DFT results

## Al3P2As in P3m1
PBEsol results
cell volume V: 127.5 Å³
number of formula units Z: 1
volume per atom: 21.25 Å³

## SnPdTe in F-43m
r2SCAN results
cell volume V: 295.8 Å³
number of formula units Z: 4
volume per atom: 24.65 Å³

## CeSn3 in Pm-3m
LDA results
cell volume V (Z = 1): 97.44 Å³

## ScBaGeF in P4/nmm
r²SCAN+D3(BJ) results
cell volume V: 199.2 Å³
number of atoms in the cell: 8
volume per atom: 24.90 Å³

## barium indate (Ba2In2O5) in P4/mmm
PBEsol results
cell volume V (Z = 1): 146.1 Å³

## Zr3HfO8 in Pmmm
PBE results
cell volume V: 132.7 Å³
number of formula units Z: 1

## Al2MgZn2 in I4/mmm
PBEsol results
cell volume V: 174.5 Å³
number of formula units Z: 2

## anti-Th3P4-type La4Sb3
r2SCAN results
cell volume V: 919.2 Å³
number of atoms in the cell: 28

## rh-indium oxide
PET-MAD-S 1.6 (machine-learned potential) results
cell volume V (hexagonal axes, 30 atoms): 382.1 Å³

## Zn2MgTe3 in P-4m2
PET-MAD-S 1.6 (machine-learned potential) results
cell volume V: 361.7 Å³
number of formula units Z: 2

## GaTlSeTe in R3m
r²SCAN+D3(BJ) results
cell volume V (hexagonal axes, 12 atoms): 363.0 Å³

## Pt3CeSi in P4mm
r2SCAN results
cell volume V: 91.70 Å³
number of formula units Z: 1

## Pt2FeTi in Fmmm
PET-OMat-S (machine-learned potential) results
cell volume V: 231.8 Å³
number of atoms in the cell: 16

## TiZrC2 in R-3m
r2SCAN results
cell volume V (hexagonal axes): 139.4 Å³
number of formula units Z: 3

## Pb3Rh2 in P-3m1
r²SCAN+rVV10 results
cell volume V (5 atoms): 108.1 Å³

## Li2CdSiTeSe3 in Cm
HSE06 results
cell volume V (16 atoms): 406.8 Å³
volume per atom: 25.42 Å³